Simulation summary

Crystal  Space group  Functional  Result
Ca2BiNbO6  I4/m  PBEsol  volume of the unit cell 278.2 Å³; number of formula units Z 2; volume per atom 13.91 Å³
PbHfS₃  R3c, No. 161  r²SCAN+rVV10  volume of the unit cell (hexagonal axes) 708.0 Å³; number of formula units Z 6; volume per atom 23.60 Å³
FeTa₂Te₆  C2/m, No. 12  r²SCAN+rVV10  volume of the unit cell (Z = 2) 538.2 Å³
HgInPTe  R3m, No. 160  HSE06  volume of the unit cell (hexagonal axes) 359.9 Å³; number of formula units Z 3; volume per atom 29.99 Å³
Rh₂CdSn₃  Fmmm, No. 69  PBEsol  volume of the unit cell 501.2 Å³; number of formula units Z 4
Sc2IrO5  P-1  r2SCAN  volume of the unit cell 189.0 Å³; number of atoms in the cell 16
CaLaAuZn  F4̄3m, No. 216  PBEsol  volume of the unit cell 388.7 Å³; number of atoms in the cell 16
WMoO6  Pmn21  rev-vdW-DF2  volume of the unit cell (16 atoms) 203.8 Å³